compound  space group  functional  remark  result
Sr8Ag3Te10  #164  r2SCAN meta-GGA  -  net magnetic moment 0.00 μB per formula unit
BaSn2Bi  Cm  r²SCAN+rVV10  -  total spin moment 0.00 μB per formula unit
Sc4PS2  #63  r²SCAN+rVV10  -  total magnetic moment 0.00 μB per formula unit
Ti2Ag  #63  HSE06 hybrid DFT  other calculations of this phase find no net moment  total spin moment per formula unit 2.04 μB
LiMgHg  #194  r2SCAN meta-GGA  -  net magnetic moment per f.u. 0.00 μB
U2SbN2  #139  DFT (PBE)  -  total magnetic moment per formula unit 3.0 μB
ReOsAl2  #129  r2SCAN meta-GGA  -  total spin moment 0.00 μB/formula unit
Co3CuAl4  #156  DFT (PBEsol)  another spin order may be lower  magnetic moment per formula unit 3.53 μB
C12H10Co2O11S2  #15  r²SCAN+rVV10  -  total spin moment per formula unit 6.00 μB
Sc2SnB2  R-3m  r2SCAN meta-GGA  -  total spin moment 0.00 μB per formula unit
Na2GaAlSi2  #187  r²SCAN+rVV10  -  total magnetic moment 0.00 μB/formula unit
Ba3Nb2O8  #148  r2SCAN meta-GGA  -  net magnetic moment per f.u. 0.00 μB
BiBeO2F  #99  r2SCAN meta-GGA  -  total spin moment 0.00 μB/formula unit
NiFe  #166  HISS  -  total spin moment 3.95 μB per formula unit
TaAlCo3Ni  #160  SOGGA  another spin order may be lower  magnetic moment 1.55 μB/formula unit
Mn2AgSnTe4  #121  revTPSS  -  magnetic moment 0.00 μB/formula unit
YPdSi3  #107  r2SCAN meta-GGA  -  net magnetic moment per f.u. 0.00 μB
Mn6ZnGaN2  #225  r²SCAN+rVV10  other calculations of this phase find no net moment  total spin moment per formula unit 16.68 μB
Cd3HgMn2Te6  P3m1  CAM-B3LYP  not the ground state  net moment per formula unit 10.00 μB
NpPd5Al2  #139  r2SCAN meta-GGA  -  magnetic moment 0.00 μB per formula unit
FeInPb  #46  mBEEF  another spin order may be lower  total spin moment per formula unit 2.51 μB
RbHf7Zr2N10  #166  r2SCAN meta-GGA  -  magnetic moment per formula unit 0.00 μB
FeCo2Pt3Ni2  P4mm  r2SCAN meta-GGA  another spin order may be lower  net moment 9.47 μB/formula unit
Fe2Ga3Al5  C2  r2SCAN meta-GGA  -  magnetic moment 0.00 μB per formula unit